Simulation summary

GaNi2Mg [Fm-3m, #225]
functional: r2SCAN
convex hull distance ΔE_hull: 42 meV/atom
cohesive energy Ec: 3.77 eV atom⁻¹
electronic DOS g(EF): 0.56 per eV per atom
γ_bare: 5.28 mJ/(mol K²)
calculated density: 7.01 g/cm³